Simulation summary

Crystal & Space group & Method & Result \\
\hline
Y$_6$Rh$_5$Ir & Cmmm, orthorhombic & r²SCAN & resistivity times mean free path along worst axis 19.8 ×10⁻¹⁶ Ω m² \\
Ti$_2$FeGa$_3$ & P6$_3$/mmc, hexagonal & r²SCAN & resistivity times mean free path along worst axis 32.9 ×10⁻¹⁶ Ω m² \\
YSc$_2$AgC & P4/mmm, tetragonal & r²SCAN & resistivity times mean free path along worst axis 41.6 ×10⁻¹⁶ Ω m² \\
ScPd$_3$Sn$_2$ & Cmmm, orthorhombic & r²SCAN & resistivity times mean free path along worst axis 23.2 ×10⁻¹⁶ Ω m² \\
Sr$_2$Pt$_2$Au & C2/c, monoclinic & r²SCAN & resistivity times mean free path along worst axis 41.1 ×10⁻¹⁶ Ω m² \\
Y$_3$PdIn$_3$Si$_2$ & P$\bar{6}$2m, hexagonal & r²SCAN & resistivity times mean free path along worst axis 30.7 ×10⁻¹⁶ Ω m² \\
Y2Ni3RhGe4 & P-4m2 & r²SCAN & resistivity times mean free path along worst axis 27.1 ×10⁻¹⁶ Ω m² \\
Mn$_2$NiIr$_9$ & P4/mmm, tetragonal & r²SCAN & resistivity times mean free path along worst axis 18.0 ×10⁻¹⁶ Ω m² \\
BaRuZnP & P4/nmm, tetragonal & r²SCAN & resistivity times mean free path along worst axis 89.6 ×10⁻¹⁶ Ω m² \\
La2Ag2Zn & C2/m & r²SCAN & resistivity times mean free path along worst axis 27.4 ×10⁻¹⁶ Ω m²; spin polarisation of current -4 % \\
ZrCu$_4$Zn$_5$ & P4/mmm, tetragonal & r²SCAN & resistivity times mean free path along worst axis 12.1 ×10⁻¹⁶ Ω m² \\
Y2IrB10 & Pbam & r²SCAN & resistivity times mean free path along worst axis 31.0 ×10⁻¹⁶ Ω m² \\